Computed values

| crystal | space group | functional | result |
|---|---|---|---|
| Rb2ZrPdAs2 | P-4m2 | r2SCAN+rVV10 | volume of the unit cell (6 atoms) 160.8 Å³; volume per atom 26.80 Å³ |
| Y2Re2CSi2 | C2/m | MACE-MPA-0 (machine-learned potential) | conventional cell volume 238.7 Å³; number of atoms in the cell 14; volume per atom 17.05 Å³ |
| NiAlP | F-43m | AM05 | unit-cell volume 159.2 Å³; number of formula units Z 4 |
| V12Ni3Ga4N4S | R3 | r2SCAN | cell volume (hexagonal axes, Z = 3) 807.1 Å³ |
| LuScMn$_4$C$_4$ (lutetium scandium manganese carbide) | F222, #22 | PET-MAD-S 1.6 (machine-learned potential) | unit cell volume 430.2 Å³; number of atoms in the cell 40 |
| ScW$_7$ intermetallic | P4/mmm, #123 | r2SCAN | unit cell volume 131.8 Å³; number of formula units Z 1; volume per atom 16.48 Å³ |
| CuPI5 | P21 | r2SCAN+rVV10 | cell volume V (14 atoms) 498.3 Å³; volume per atom 35.59 Å³ |
| Li$_2$BaP$_2$ (lithium barium phosphide) | I4/mmm, #139 | PBEsol | volume of the conventional unit cell 192.3 Å³; number of atoms in the cell 10; volume per atom 19.23 Å³ |
| Sr$_2$Fe$_2$O$_5$ (strontium iron oxide) | Ima2, #46 | r2SCAN+U+rVV10 | conventional cell volume 484.6 Å³; number of formula units Z 4; volume per atom 13.46 Å³ |
| Y$_5$Ge$_3$ (yttrium germanide) | P6$_3$/mcm, #193 | PBEsol | volume of the conventional unit cell (Z = 2) 388.5 Å³; volume per atom 24.28 Å³ |
| KAg$_7$Ga$_8$Te$_8$S$_8$ | P1, #1 | HSEsol | conventional cell volume 816.0 Å³; number of formula units Z 1 |
| C$_5$H$_9$N$_2$O$_8$Yb | C222$_1$, #20 | r2SCAN+rVV10 | conventional cell volume (100 atoms) 995.0 Å³ |